{"compound": "CoGe (cobalt monogermanide)", "space_group": "#62", "system": "at a temperature of 600 K", "method": "r2SCAN meta-GGA", "median MFP of heat-carrying phonons [nm]": 14, "median phonon group velocity (heat-carrying modes) [km s⁻¹]": 2.9, "median relaxation time τ of the heat carriers [ps]": 4.4}
{"compound": "HfSnSe4", "space_group": "C2/m", "system": "at 300 K", "method": "r2SCAN+rVV10", "median MFP of heat-carrying phonons [nm]": 46, "median phonon group velocity (heat-carrying modes) [km s⁻¹]": 2.0, "median relaxation time τ of the heat carriers [ps]": 23}
{"compound": "CuAu-ordered Ga2AsP", "space_group": "#115", "system": "at a temperature of 600 K", "method": "r2SCAN meta-GGA", "median MFP of heat-carrying phonons [nm]": 180, "median phonon group velocity (heat-carrying modes) [km s⁻¹]": 2.9, "median relaxation time τ of the heat carriers [ps]": 47}
{"compound": "RbLuS2", "space_group": "#166", "system": "at a temperature of 600 K", "method": "r2SCAN+rVV10", "median MFP of heat-carrying phonons [nm]": 13, "median phonon group velocity (heat-carrying modes) [km s⁻¹]": 2.0, "median relaxation time τ of the heat carriers [ps]": 6.3}
{"compound": "Sr6Te3Se2S", "space_group": "#12", "system": "at a temperature of 600 K", "method": "r2SCAN+rVV10", "median MFP of heat-carrying phonons [nm]": 18, "median phonon group velocity (heat-carrying modes) [km s⁻¹]": 2.0, "median relaxation time τ of the heat carriers [ps]": 8.1}
{"compound": "MnO2", "space_group": "Fd-3m", "system": "at 600 K", "method": "r2SCAN+U", "median MFP of heat-carrying phonons [nm]": 40, "median phonon group velocity (heat-carrying modes) [km s⁻¹]": 3.6, "median relaxation time τ of the heat carriers [ps]": 10}
{"compound": "delafossite CuCoO2", "space_group": "R-3m", "system": "at 600 K", "method": "r2SCAN+U", "median MFP of heat-carrying phonons [nm]": 47, "median phonon group velocity (heat-carrying modes) [km s⁻¹]": 4.2, "median relaxation time τ of the heat carriers [ps]": 9.7}
{"compound": "Pb2O3 (dilead trioxide)", "space_group": "#14", "system": "at a temperature of 300 K", "method": "r2SCAN meta-GGA", "median MFP of heat-carrying phonons [nm]": 18, "median phonon group velocity (heat-carrying modes) [km s⁻¹]": 1.6, "median relaxation time τ of the heat carriers [ps]": 11}
{"compound": "pucherite (bismuth orthovanadate)", "system": "at a temperature of 300 K", "method": "r2SCAN meta-GGA", "median MFP of heat-carrying phonons [nm]": 1.2, "median phonon group velocity (heat-carrying modes) [km s⁻¹]": 1.9, "median relaxation time τ of the heat carriers [ps]": 0.82}
{"compound": "double perovskite Ca2InOsO6", "system": "at a temperature of 300 K", "method": "r2SCAN meta-GGA", "median MFP of heat-carrying phonons [nm]": 35, "median phonon group velocity (heat-carrying modes) [km s⁻¹]": 3.1, "median relaxation time τ of the heat carriers [ps]": 9.7}
{"compound": "distorted perovskite calcium hafnium sulfide", "system": "at a temperature of 600 K", "method": "r2SCAN meta-GGA", "median MFP of heat-carrying phonons [nm]": 15, "median phonon group velocity (heat-carrying modes) [km s⁻¹]": 2.4, "median relaxation time τ of the heat carriers [ps]": 4.9}
{"compound": "PrTbYb2S6", "space_group": "#11", "system": "at a temperature of 300 K", "method": "r2SCAN+rVV10", "median MFP of heat-carrying phonons [nm]": 51, "median phonon group velocity (heat-carrying modes) [km s⁻¹]": 2.1, "median relaxation time τ of the heat carriers [ps]": 20}